{"formula": "trigonal HfTi₅C₃", "sg": "P31m", "xc": "PET-OMAD-S (machine-learned potential)", "compression modulus [GPa]": 138}
{"formula": "Rh5Fe", "sg": "P4/mmm", "case": "at 10 GPa", "xc": "optB88-vdW", "remark": "not the ground state", "calculated energy gap [eV]": 0.00}
{"formula": "cubic TaMn₄Ga", "sg": "F4̄3m", "xc": "DFT (r2SCAN)", "11 component of the elastic stiffness tensor in Voigt notation [GPa]": 226, "12 component of the elastic stiffness tensor in Voigt notation [GPa]": 86.0, "44 component of the elastic stiffness tensor in Voigt notation [GPa]": 90.0}
{"formula": "hexagonal ScAuGe", "sg": "P6₃mc", "case": "free carriers (electrons)", "xc": "HSE06 with spin–orbit coupling", "largest ratio of power factor to scattering time at 300 K [×10¹⁰ W/(m K² s)]": 6.4, "largest ratio of power factor to scattering time at 600 K [×10¹⁰ W/(m K² s)]": 12, "largest ratio of power factor to scattering time at 900 K [×10¹⁰ W/(m K² s)]": 9.7}
{"formula": "monoclinic Sc₂S₃", "sg": "C2/m", "case": "missing scandium atom, site 2d at 0 0.5 0.5, in the growth that favours it most", "xc": "r²SCAN with HSE06 band edges", "charge-state +1 formation energy (E_F at the VB maximum) [eV]": 2.03, "charge-state 0 formation energy (E_F at the VB maximum) [eV]": 2.96, "charge-state -1 formation energy (E_F at the VB maximum) [eV]": 3.39, "charge-state -3 formation energy (E_F at the VB maximum) [eV]": 4.80}
{"formula": "trigonal Al₂AmSi₂O₈", "sg": "P3̄c1", "xc": "DFT (r2SCAN)", "Si–O nearest-neighbor distance [Å]": 1.59, "Al–O nearest-neighbor distance [Å]": 1.70, "Am–O nearest-neighbor distance [Å]": 2.64}
{"formula": "rhombohedral PdSnF₆", "sg": "R3̄", "xc": "DFT (r2SCAN)", "compression modulus [GPa]": 26}
{"formula": "amorphous LaAlO3", "case": "interstitial N, mean over sites", "xc": "DFT (r2SCAN)", "remark": "the same calculation in HSE06 failed its lab check; a learned potential made the glass", "(1+/0) charge transition level above the VBM [eV]": 1.41, "(0/1-) charge transition level above the VBM [eV]": 1.84, "(1-/2-) charge transition level above the VBM [eV]": 2.45, "(2-/3-) charge transition level above the VBM [eV]": 2.11, "(1+/1-) charge transition level above the VBM [eV]": 1.62, "(1-/3-) charge transition level above the VBM [eV]": 2.28}
{"formula": "tetragonal ordered Mg₀.₂Hg₀.₈Se₀.₈Te₀.₂", "sg": "I4̄m2", "case": "+1.2% biaxial strain in the (001) plane", "xc": "hybrid DFT (HSE06)", "calculated minimum direct energy gap [eV]": 0.273}
{"formula": "hexagonal Y₂ScMg₆", "sg": "P6/mmm", "xc": "DFT (r2SCAN)", "plasma frequency ω_p [eV]": 4.13, "rms Fermi velocity ⟨v_F²⟩^(1/2) [×10⁵ m/s]": 4.36, "ρ_0λ product [×10⁻¹⁶ Ω m²]": 14.0, "min. plasma freq. [eV]": 3.58, "maximum plasma energy ħω_p [eV]": 5.07, "product of bulk resistivity and mean free path (ρ_0λ) along the optimal axis [×10⁻¹⁶ Ω m²]": 8.97}
{"formula": "TlSbTe2", "sg": "R-3m", "case": "(10-14) surface", "xc": "r²SCAN+rVV10", "surface energy γ [J/m2]": 0.32}
{"formula": "orthorhombic AlNbO₄", "sg": "Pnc2", "case": "+0.8% uniaxial strain along [100]", "xc": "hybrid DFT (HSE06)", "softest optical mode frequency at q = 0 (negative if unstable) [1/cm]": 148.9}
{"formula": "orthorhombic VCu₅", "sg": "Cmmm", "xc": "DFT-LDA", "D(E) averaged from about 0.2 eV below to about 0.2 eV above E_F [states/eV per atom]": 0.727, "near-E_F spin polarization [%]": 25.56, "maximum site-projected spin moment [Bohr magnetons]": 1.654}
{"formula": "monoclinic Hf₂ZrNi₃PdAs₄", "sg": "Pm", "xc": "DFT (r2SCAN)", "Hf 5d PDOS per atom integrated over occupied states": 3.1, "band center ε_5d − E_F of occupied Hf states [eV]": -3.38, "Zr 4d PDOS per atom integrated over occupied states": 3.2, "band center ε_4d − E_F of occupied Zr states [eV]": -3.08, "Ni 3d PDOS per atom integrated over occupied states": 8.9, "band center ε_3d − E_F of occupied Ni states [eV]": -2.28}
{"formula": "triclinic K₂Mn(SO₄)₂·2H₂O", "sg": "P1̄", "xc": "B3LYP", "formation energy [eV atom⁻¹]": -1.59, "measured": "K2Mn(SO4)2(H2O)2 (phase not stated): formation enthalpy = -743.7 kcal/mol (298 K)"}
{"formula": "orthorhombic LiCaHg", "sg": "Cmcm", "xc": "DFT (r2SCAN)", "absorption cross section per unit volume of a small sphere in water from 400 to 700 nm [μm²/μm³]": 38, "absorption cross section per unit volume of a small sphere in water from 700 to 1350 nm [μm²/μm³]": 3.8}